r2SCAN+rVV10 gives HfSeS (P-3m1) a cell volume V of 285.2 Å³ and a number of atoms in the cell of 12.
mBEEF gives ZnTaNi2 (P4/mmm, No. 123) a cell volume V (4 atoms) of 50.48 Å³.
r2SCAN meta-GGA predicts that CsTi4O8 (C2/m, No. 12) has a cell volume V of 393.1 Å³ and a number of atoms in the cell of 26.
SevenNet-0 (machine-learned potential) gives Rb2PuCl6 (P-3m1, No. 164) a cell volume V (9 atoms) of 295.9 Å³ and a volume per atom of 32.87 Å³.
r2SCAN meta-GGA predicts that InGaAsSb (P4mm) has a cell volume V of 104.0 Å³, a number of formula units Z of 1 and a volume per atom of 26.00 Å³.
r2SCAN+rVV10 predicts that Hg3Ta2(SO4)F10 (Fdd2, No. 43) has a cell volume V (Z = 8) of 2490 Å³.
r2SCAN meta-GGA predicts that La2Y5Hf6N15 (Cm, No. 8) has a cell volume V (56 atoms) of 770.0 Å³.
PET-MAD-S 1.6 (machine-learned potential) predicts that V3PN (Cmcm) has a cell volume V (Z = 4) of 219.7 Å³.
DFT-LDA predicts that In2PN (P-4m2, No. 115) has a cell volume V of 78.09 Å³ and a number of formula units Z of 1.
PBE+U gives Cr4Sb2O9 (Pbam, No. 55) a cell volume V of 406.2 Å³ and a number of formula units Z of 2.
DFT (PBEsol) gives AlGaSSe2 (Cc, No. 9) a cell volume V (Z = 4) of 539.7 Å³.
DFT (PBEsol) gives SrMoNiP2 (I-4m2) a cell volume V (10 atoms) of 179.4 Å³.
N12 predicts that RhNiAg4 (Pmmm, No. 47) has a cell volume V (Z = 1) of 92.30 Å³ and a volume per atom of 15.38 Å³.
LAK predicts that Ba2IrPtO6 (Fm-3m) has a cell volume V of 557.7 Å³ and a number of formula units Z of 4.
r2SCAN meta-GGA gives BaCu2H4 (Cc) a cell volume V (28 atoms) of 356.4 Å³ and a volume per atom of 12.73 Å³.
DFT-LDA predicts that ZrSn2S2Se4 (P3m1, No. 156) has a cell volume V (Z = 1) of 209.3 Å³.